Within r²SCAN, a (100) slab of SrCuO₂(O₂) [P1̄, no. 2] (terminated by O over O, O and Sr) is found to have an outer atoms move out from slab middle (O) of -0.53 Å.

A (001) slab of metavariscite AlPO₄·2H₂O (terminated by a half-occupied layer of H over O) was studied in r²SCAN, where its outer atoms move out from slab middle (H) equals -0.08 Å.

The (10-11) surface of AlB2-type VB2 [P6/mmm] (ending in B over V) was studied in r²SCAN, where its outer atoms move out from slab middle (B) equals -0.04 Å.

A (100) slab of Na₄P₄O₈N₄H₄·2H₂O [C2/c, no. 15] (terminated by a half-occupied layer of Na₂H₂ over O) was studied in r²SCAN, where its outer atoms move out from slab middle (H) equals -0.18 Å and its outer atoms move out from slab middle (Na) equals -0.44 Å.